Calculated properties

| compound | space group | method | result |
|---|---|---|---|
| Sr2CdP2 | Cmc21 | r2SCAN with spin–orbit coupling | valence-band spin splitting 0.00 meV; energy separation of the spin-split conduction bands 0.00 meV |
| RbSrPSe4 | P2_1/m, no. 11 | r2SCAN with spin–orbit coupling | valence-band spin splitting 0.00 meV; valence-band spin-splitting constant 0.00 eV Å; energy separation of the spin-split conduction bands 0.00 meV; k-linear conduction-band spin-splitting coefficient 0.00 eV Å |
| Rb3AgNp2O9 | P-3m1 | r2SCAN with spin–orbit coupling | valence-band spin splitting 0.00 meV; valence-band spin-splitting constant 0.00 eV Å; energy separation of the spin-split conduction bands 0.00 meV; k-linear conduction-band spin-splitting coefficient 0.00 eV Å |
| Ba8Bi4O17 | I4mm, no. 107 | r2SCAN with spin–orbit coupling | valence-band spin splitting 0.00 meV; valence-band spin-splitting constant 0.16 eV Å; energy separation of the spin-split conduction bands 7 meV; k-linear conduction-band spin-splitting coefficient 0.23 eV Å |
| SbF5 | C2/c, no. 15 | r2SCAN with spin–orbit coupling | valence-band spin splitting 0.00 meV; valence-band spin-splitting constant 0.00 eV Å; energy separation of the spin-split conduction bands 0.00 meV; k-linear conduction-band spin-splitting coefficient 0.00 eV Å |
| LiSbOS | Pca2_1, no. 29 | r2SCAN with spin–orbit coupling | valence-band spin splitting 8 meV; energy separation of the spin-split conduction bands 4 meV |
| CuRhSnSe4 | Imma, no. 74 | r2SCAN with spin–orbit coupling | valence-band spin splitting 0.00 meV; valence-band spin-splitting constant 0.00 eV Å; energy separation of the spin-split conduction bands 0.00 meV; k-linear conduction-band spin-splitting coefficient 0.00 eV Å |
| ZnSn2Se4 | C2 | r2SCAN with spin–orbit coupling | valence-band spin splitting 37 meV; energy separation of the spin-split conduction bands 6 meV; k-linear conduction-band spin-splitting coefficient 0.25 eV Å |
| RbLaSiS4 | Pnma, no. 62 | r2SCAN with spin–orbit coupling | valence-band spin splitting 0.00 meV; valence-band spin-splitting constant 0.00 eV Å; energy separation of the spin-split conduction bands 0.00 meV; k-linear conduction-band spin-splitting coefficient 0.00 eV Å |
| K3TiOF5 | Cm, no. 8 | r2SCAN with spin–orbit coupling | valence-band spin splitting 8 meV; energy separation of the spin-split conduction bands 0.00 meV |
| K2SrF4 | Pbam, no. 55 | r2SCAN with spin–orbit coupling | valence-band spin splitting 0.00 meV; valence-band spin-splitting constant 0.00 eV Å; energy separation of the spin-split conduction bands 0.00 meV; k-linear conduction-band spin-splitting coefficient 0.00 eV Å |
| Na4BaSi2Se6 | C2, no. 5 | r2SCAN with spin–orbit coupling | valence-band spin splitting 11 meV; valence-band spin-splitting constant 0.07 eV Å; energy separation of the spin-split conduction bands 4 meV |
| CsRb2AlS3 | C2/m | r2SCAN with spin–orbit coupling | valence-band spin splitting 0.00 meV; valence-band spin-splitting constant 0.00 eV Å; energy separation of the spin-split conduction bands 0.00 meV; k-linear conduction-band spin-splitting coefficient 0.00 eV Å |
| Fr3Ca2H7 | I4/mmm, no. 139 | r2SCAN with spin–orbit coupling | valence-band spin splitting 0.00 meV; valence-band spin-splitting constant 0.00 eV Å; energy separation of the spin-split conduction bands 0.00 meV; k-linear conduction-band spin-splitting coefficient 0.00 eV Å |
| RbK3Tl4Br8 | R-3m, no. 166 | r2SCAN with spin–orbit coupling | valence-band spin splitting 0.00 meV; valence-band spin-splitting constant 0.00 eV Å; energy separation of the spin-split conduction bands 0.00 meV; k-linear conduction-band spin-splitting coefficient 0.00 eV Å |
| ZnBe2Cl6 | C2/c, no. 15 | r2SCAN with spin–orbit coupling | valence-band spin splitting 0.00 meV; valence-band spin-splitting constant 0.00 eV Å; energy separation of the spin-split conduction bands 0.00 meV; k-linear conduction-band spin-splitting coefficient 0.00 eV Å |
| FrZnGaF6 | Imma, no. 74 | r2SCAN with spin–orbit coupling | valence-band spin splitting 0.00 meV; valence-band spin-splitting constant 0.00 eV Å; energy separation of the spin-split conduction bands 0.00 meV; k-linear conduction-band spin-splitting coefficient 0.00 eV Å |
| Sr2BiAlO6 | P2_1/c, no. 14 | r2SCAN with spin–orbit coupling | valence-band spin splitting 0.00 meV; valence-band spin-splitting constant 0.00 eV Å; energy separation of the spin-split conduction bands 0.00 meV; k-linear conduction-band spin-splitting coefficient 0.00 eV Å |
| CsBa2YBr8 | P2/m | r2SCAN with spin–orbit coupling | valence-band spin splitting 0.00 meV; valence-band spin-splitting constant 0.00 eV Å; energy separation of the spin-split conduction bands 0.00 meV; k-linear conduction-band spin-splitting coefficient 0.00 eV Å |
| BaSr2TeO6 | R-3 | r2SCAN with spin–orbit coupling | valence-band spin splitting 0.00 meV; valence-band spin-splitting constant 0.00 eV Å; energy separation of the spin-split conduction bands 0.00 meV; k-linear conduction-band spin-splitting coefficient 0.00 eV Å |
| Fr2RaNb2O7 | C2/m, no. 12 | r2SCAN with spin–orbit coupling | valence-band spin splitting 0.00 meV; valence-band spin-splitting constant 0.00 eV Å; energy separation of the spin-split conduction bands 0.00 meV; k-linear conduction-band spin-splitting coefficient 0.00 eV Å |
| RhSi2O(PO4)3 | P321 | r2SCAN with spin–orbit coupling | valence-band spin splitting 0.00 meV; energy separation of the spin-split conduction bands 1 meV |
| CaCu2O4 | Pbcm, no. 57 | r2SCAN with spin–orbit coupling | valence-band spin splitting 0.00 meV; valence-band spin-splitting constant 0.00 eV Å; energy separation of the spin-split conduction bands 0.00 meV; k-linear conduction-band spin-splitting coefficient 0.00 eV Å |
| P11H3 | Cm, no. 8 | r2SCAN with spin–orbit coupling | valence-band spin splitting 1 meV; energy separation of the spin-split conduction bands 0.00 meV |
| C24H16Br4Cu2FeN8 | P-1, no. 2 | r2SCAN with spin–orbit coupling | valence-band spin splitting 0.00 meV; valence-band spin-splitting constant 0.00 eV Å; energy separation of the spin-split conduction bands 0.00 meV; k-linear conduction-band spin-splitting coefficient 0.00 eV Å |
| C16H12N2 | P2_1/c, no. 14 | r2SCAN with spin–orbit coupling | valence-band spin splitting 0.00 meV; valence-band spin-splitting constant 0.00 eV Å; energy separation of the spin-split conduction bands 0.00 meV; k-linear conduction-band spin-splitting coefficient 0.00 eV Å |
| KBeH3 | P2_1/c, no. 14 | r2SCAN with spin–orbit coupling | valence-band spin splitting 0.00 meV; valence-band spin-splitting constant 0.00 eV Å; energy separation of the spin-split conduction bands 0.00 meV; k-linear conduction-band spin-splitting coefficient 0.00 eV Å |
| (H3O)Na3(UO2)2(SeO3)4·H2O | P-1, no. 2 | r2SCAN with spin–orbit coupling | valence-band spin splitting 0.00 meV; valence-band spin-splitting constant 0.00 eV Å; energy separation of the spin-split conduction bands 0.00 meV; k-linear conduction-band spin-splitting coefficient 0.00 eV Å |
| Rb2SrPa2O7 | I4/mmm, no. 139 | r2SCAN with spin–orbit coupling | valence-band spin splitting 0.00 meV; valence-band spin-splitting constant 0.00 eV Å; energy separation of the spin-split conduction bands 0.00 meV; k-linear conduction-band spin-splitting coefficient 0.00 eV Å |
| C8H12N2O4 | P-1 | r2SCAN with spin–orbit coupling | valence-band spin splitting 0.00 meV; valence-band spin-splitting constant 0.00 eV Å; energy separation of the spin-split conduction bands 0.00 meV; k-linear conduction-band spin-splitting coefficient 0.00 eV Å |
| Ag3NbO4 | C2/c, no. 15 | r2SCAN with spin–orbit coupling | valence-band spin splitting 0.00 meV; valence-band spin-splitting constant 0.00 eV Å; energy separation of the spin-split conduction bands 0.00 meV; k-linear conduction-band spin-splitting coefficient 0.00 eV Å |
| Na2BeGeCl6 | R3, no. 146 | r2SCAN with spin–orbit coupling | valence-band spin splitting 3 meV; energy separation of the spin-split conduction bands 7 meV; k-linear conduction-band spin-splitting coefficient 0.09 eV Å |